- Pd2Ag3Au2 [C2/m, No. 12]: r²SCAN energy above the convex hull 3 meV/atom, E_coh per atom 3.49 eV atom⁻¹, N(EF) 0.29 per eV per atom, Sommerfeld constant without mass enhancement 4.69 mJ/(mol K²), mass per unit volume 13.31 g cm⁻³, E_form (SOC) -0.113 eV atom⁻¹
- Tl4PoSe5 [I4/m, No. 87]: r²SCAN+rVV10 energy above the convex hull 35 meV/atom, E_coh per atom 2.85 eV atom⁻¹, N(EF) 0.49 per eV per atom, Sommerfeld constant without mass enhancement 11.4 mJ/(mol K²), mass per unit volume 8.46 g cm⁻³, E_form (SOC) -0.262 eV atom⁻¹
- FeAgGa [P4/nmm]: r²SCAN energy above the convex hull 38 meV/atom, E_coh per atom 3.50 eV atom⁻¹, N(EF) 0.28 per eV per atom, Sommerfeld constant without mass enhancement 1.98 mJ/(mol K²), mass per unit volume 8.91 g cm⁻³
- ThPd2Si2 [I4/mmm, No. 139]: r²SCAN energy above the convex hull 0.0 meV/atom, E_coh per atom 5.66 eV atom⁻¹, N(EF) 0.42 per eV per atom, Sommerfeld constant without mass enhancement 5.00 mJ/(mol K²), mass per unit volume 9.32 g cm⁻³, E_form (SOC) -0.964 eV atom⁻¹
- IrIBr6 [C2/m, No. 12]: r²SCAN+rVV10 energy above the convex hull 105 meV/atom, E_coh per atom 2.35 eV atom⁻¹, N(EF) 0.67 per eV per atom, Sommerfeld constant without mass enhancement 12.56 mJ/(mol K²), mass per unit volume 4.84 g cm⁻³, E_form (SOC) -0.126 eV atom⁻¹
- BaPdPtAl [R3m, No. 160]: r²SCAN energy above the convex hull 36 meV/atom, E_coh per atom 4.73 eV atom⁻¹, N(EF) 0.39 per eV per atom, Sommerfeld constant without mass enhancement 3.64 mJ/(mol K²), mass per unit volume 8.20 g cm⁻³, E_form (SOC) -0.853 eV atom⁻¹
- Hf5CuSb3 [P6_3/mcm, No. 193]: r²SCAN energy above the convex hull 0.0 meV/atom, E_coh per atom 5.36 eV atom⁻¹, N(EF) 0.42 per eV per atom, Sommerfeld constant without mass enhancement 8.82 mJ/(mol K²), mass per unit volume 12.16 g cm⁻³, E_form (SOC) -0.548 eV atom⁻¹
- ordered Ni3Ga0.75Al0.25 [P4/mmm, No. 123]: r²SCAN energy above the convex hull 0.0 meV/atom, E_coh per atom 4.56 eV atom⁻¹, N(EF) 0.52 per eV per atom, Sommerfeld constant without mass enhancement 4.88 mJ/(mol K²), mass per unit volume 8.83 g cm⁻³
- Sc5Sb4Se [Immm, No. 71]: r²SCAN energy above the convex hull 10 meV/atom, E_coh per atom 4.54 eV atom⁻¹, N(EF) 0.26 per eV per atom, Sommerfeld constant without mass enhancement 6.2 mJ/(mol K²), mass per unit volume 5.37 g cm⁻³, E_form (SOC) -1.260 eV atom⁻¹
- CrPdAs [P-62m, No. 189]: r²SCAN energy above the convex hull 63 meV/atom, E_coh per atom 3.78 eV atom⁻¹, N(EF) 0.13 per eV per atom, Sommerfeld constant without mass enhancement 0.90 mJ/(mol K²), mass per unit volume 8.29 g cm⁻³
- La2AuGa7 [P-4m2, No. 115]: r²SCAN energy above the convex hull 17 meV/atom, E_coh per atom 3.75 eV atom⁻¹, N(EF) 0.17 per eV per atom, Sommerfeld constant without mass enhancement 4.0 mJ/(mol K²), mass per unit volume 7.86 g cm⁻³, E_form (SOC) -0.643 eV atom⁻¹
- Sc2ZrCo9 [R-3m, No. 166]: r²SCAN energy above the convex hull 29 meV/atom, E_coh per atom 4.88 eV atom⁻¹, N(EF) 1.09 per eV per atom, Sommerfeld constant without mass enhancement 30.8 mJ/(mol K²), mass per unit volume 7.44 g cm⁻³